Simulation summary

According to PBEsol, Si: silicon with 1 B and 3 O added, and 1 Si removed, in charge state −1, structure d5ddd0 has a total energy change from the initial state of -0.18 eV.